At the r2SCAN level, Ca2Ga5Al3 (space group P-4m2) shows a distance to the convex hull of 65 meV per atom, a cohesive energy per atom of 3.26 eV atom⁻¹, a DOS at EF of 0.18 per eV per atom, a bare Sommerfeld coefficient of 4.3 mJ/(mol K²) and a density of 4.17 g/cm3. At the r2SCAN level, amorphous Ti49B31Ta20 (remark: a learned potential made the glass) shows an electronic density of states at the Fermi energy of 0.74 per eV per atom and an unrenormalized Sommerfeld coefficient γ of 2.0 ×10⁻⁴ k_B/K per atom. At the PBEsol+DMFT level, Nb4Ni (space group #69) shows a Sommerfeld coefficient of 13.705 mJ/(mol K²). According to PBEsol, harmonic, AlSiTe3 (space group #162) has a PBEsol first phonon gap edge ratio (upper/lower, 1 if gapless) of 1.27, an E_ZPE from PBEsol phonons of 31.3 meV per atom and a harmonic lattice entropy at 298 K from PBEsol phonons of 186.5 J/(mol K). At the r2SCAN level, palladium diarsenide (PdAs2) (space group #15) shows a heat capacity Cv at 50 K of 19.5 J/(mol K), a heat capacity Cv at 100 K of 44.4 J/(mol K), a heat capacity Cv at 200 K of 64.2 J/(mol K), a heat capacity Cv at 298 K of 69.6 J/(mol K), a heat capacity Cv at 600 K of 73.5 J/(mol K) and a heat capacity Cv at 1000 K of 74.4 J/(mol K). At the PBEsol+DMFT level, Pt3Ni3Ge2Si (space group #189) shows a Sommerfeld coefficient of 6.390 mJ/(mol K²). At the r2SCAN level, Sc3Se2S2 (space group #12) shows a S_vib(50 K) of 13.3 J/(mol K), a S_vib(100 K) of 56.0 J/(mol K), a S_vib(200 K) of 141.4 J/(mol K), a S_vib(298 K) of 202.3 J/(mol K), a S_vib(600 K) of 319.2 J/(mol K) and a S_vib(1000 K) of 407.4 J/(mol K). According to r2SCAN, Ca2NiAu (space group Amm2) has a distance to the convex hull of 74 meV per atom, a cohesive energy per atom of 3.50 eV atom⁻¹, a DOS at EF of 0.39 per eV per atom, a bare Sommerfeld coefficient of 3.64 mJ/(mol K²), a density of 5.93 g/cm3 and an E_form (SOC) of -0.449 eV atom⁻¹. According to r2SCAN, La2Zn3 (space group #43) has a distance to the convex hull of 67 meV per atom, a cohesive energy per atom of 2.76 eV atom⁻¹, a DOS at EF of 0.99 per eV per atom, a bare Sommerfeld coefficient of 11.60 mJ/(mol K²) and a density of 6.62 g/cm3. At the r²SCAN+rVV10 level, K2CePaS4 (space group P2/m) shows a distance to the convex hull of 53 meV per atom, a cohesive energy per atom of 5.09 eV atom⁻¹, a DOS at EF of 0.41 per eV per atom, a bare Sommerfeld coefficient of 7.68 mJ/(mol K²), a density of 4.43 g/cm3 and an E_form (SOC) of -1.914 eV atom⁻¹. At the PBEsol+DMFT level, TaWV2Ge2 (space group #99) shows a Sommerfeld coefficient of 13.374 mJ/(mol K²). At the r2SCAN level, BiSc3N2 (space group #194) shows a distance to the convex hull of 160 meV per atom, a cohesive energy per atom of 5.57 eV atom⁻¹, a DOS at EF of 0.39 per eV per atom, a bare Sommerfeld coefficient of 5.58 mJ/(mol K²), a density of 6.66 g/cm3 and an E_form (SOC) of -1.564 eV atom⁻¹.